First-principles data

formula  space group  theory  result
Ra2Ca2Bi2S  I4/mmm  r2SCAN+rVV10  cell volume V (14 atoms) 524.0 Å³
BaPtSn intermetallic  P-6m2, no. 187  DFT-r2SCAN  cell volume V (3 atoms) 90.25 Å³